Calculated properties

Rb5Tc2O6 (C2/c, #15) | DFT (r2SCAN) | electric field gradient Vzz at Tc -5.37 ×10²¹ V/m² | asymmetry parameter η of the Tc EFG tensor 0.53 | modulus of the technetium nuclear quadrupole coupling e²Qq/h 16.7 MHz | highest NQR transition frequency for Tc 2.73 MHz
Ba3CeTh2N6 (C2/m, #12) | DFT (r2SCAN) | electric field gradient Vzz at Th 42.7 ×10²¹ V/m² | asymmetry parameter η of the Th EFG tensor 0.00 | modulus of the thorium nuclear quadrupole coupling e²Qq/h 3208 MHz | highest NQR transition frequency for Th 962 MHz
La5ScMg2 (I4/mmm, #139) | DFT (r2SCAN) | electric field gradient Vzz at Sc -1.78 ×10²¹ V/m² | asymmetry parameter η of the Sc EFG tensor 0.00 | modulus of the scandium nuclear quadrupole coupling e²Qq/h 9.49 MHz | highest NQR transition frequency for Sc 2.03 MHz | electric field gradient Vzz at Mg -0.14 ×10²¹ V/m² | asymmetry parameter η of the Mg EFG tensor 0.18
AgF (P21/m) | DFT (r2SCAN) | electric field gradient Vzz at Ag -3.32 ×10²¹ V/m² | asymmetry parameter η of the Ag EFG tensor 0.06 | electric field gradient Vzz at F 3.01 ×10²¹ V/m² | asymmetry parameter η of the F EFG tensor 0.08